| compound | symmetry | method | resistivity times mean free path along worst axis [×10⁻¹⁶ Ω m²] |
|---|---|---|---|
| Ba2Sr3Ga5Sn | P-6m2 | r2SCAN | 97.4 |